First-principles data

formula  symmetry  case  theory  remark  result
MgPd5Pt6  Immm  -  DFT (r2SCAN)  -  mean imaginary part of the interband dielectric function from 800 to 2500 nm 63
BaCaAu$_{5}$Si$_{2}$  No. 123  -  DFT (r2SCAN)  -  interband ε$_{2}$ at 0.5 eV 18; interband ε$_{2}$ at 0.75 eV 18; interband ε$_{2}$ at 1 eV 18; interband ε$_{2}$ at 1.25 eV 19; interband ε$_{2}$ at 1.5 eV 24; interband ε$_{2}$ at 2 eV 12
BaLaCrO$_{4}$  No. 107  -  r²SCAN+U  -  m$_{e}$* (DOS) 0.68 m₀; effective DOS N$_{c}$ (T = 300 K) 1.4e+19 per cm³; energy distance to the next-lowest conduction band with the same spin orientation 0.38 eV; m$_{h}$* 5.6 m₀; hole density-of-states effective mass 8.7 m₀; 300 K effective density of valence-band states N$_{V}$ 6.4e+20 per cm³
CaIr$_{3}$B$_{2}$  No. 191  -  DFT (r2SCAN)  -  interband ε$_{2}$ at 3 eV 14; interband ε$_{2}$ at 5 eV 9.3
BaTiSi$_{3}$O$_{9}$(0001)/ZrSiO$_{4}$(100)  -  -  r²SCAN+rVV10  -  shortest interatomic distance across the interface 1.64 Å
PdSi(111)/YOF(0001)  -  -  r²SCAN+rVV10  -  shortest interatomic distance across the interface 1.80 Å; interface dipole 0.766 eV
TlTmIn2Cl6  R-3  -  r²SCAN+rVV10  4f levels left out  computed E$_{gap}$ 3.14 eV
Li2HPO3·H2O  P21/c  -  r²SCAN+rVV10  -  hole effective mass at 8 degrees from the direction perpendicular to the ab plane 1.7 m₀; hole effective mass at 8° from the a axis 8.0 m₀; hole effective mass along the b axis 14 m₀
Y5Pd2Au  I4/mcm  -  DFT (r2SCAN)  -  nearest-neighbour spacing d(Pd–Pd) 2.90 Å; minimum Y–Pd interatomic distance 2.95 Å; minimum Y–Au interatomic distance 3.22 Å
BaMn$_{2}$F$_{6}$  No. 162  -  SCAN  -  computed E$_{gap}$ 2.73 eV
C12H8N2Te4  P-1  +2% biaxial strain in the (001) plane  r²SCAN+D3(BJ)  -  computed E$_{gap}$ 0.00 eV
MgTi$_{2}$Rh  No. 99  at 6 GPa  DFT (LDA)  -  near-Fermi-level density of states (DOS, window half-width ≈ 0.2 eV) 0.436 states/eV per atom; avg. Fermi velocity v$_{F}$ 3.752 10⁵ m/s
PtZn2  Cmcm  -  DFT (r2SCAN)  -  volume-normalised absorption cross-section of a small spherical particle in water over 400–700 nm 21 μm²/μm³; volume-normalised absorption cross-section of a small spherical particle in water over 700–1350 nm 4.3 μm²/μm³
Nb$_{3}$V$_{3}$Ir$_{2}$  No. 155  -  hybrid DFT (HSE06)  -  near-Fermi-level density of states (DOS, window half-width ≈ 0.4 eV) 0.475 states/eV per atom; ω$_{max}$(Γ) of the simulation cell 341.5 cm^-1; mixing energy relative to Nb$_{3}$Ir and V$_{3}$Ir in the Pm-3n structure 50.09 meV/atom
Sr$_{2}$GaAlTe$_{5}$  No. 36  -  r²SCAN+rVV10 shifted to the HSE06 gap  -  zero-frequency electronic refractive index 2.87; ε$_{inf}$ 8.22; refractive index n (λ = 589 nm) 3.27; long-wavelength Δn 0.247; double refraction for 589 nm light 0.450; direct absorption edge (α = 1 μm⁻¹) 1.56 eV
Y$_{4}$AlSi$_{3}$  No. 25  -  DFT (r2SCAN)  -  interband ε$_{2}$ at 0.5 eV 24; interband ε$_{2}$ at 0.75 eV 25; interband ε$_{2}$ at 1 eV 19; interband ε$_{2}$ at 1.25 eV 13; interband ε$_{2}$ at 1.5 eV 11; interband ε$_{2}$ at 2 eV 13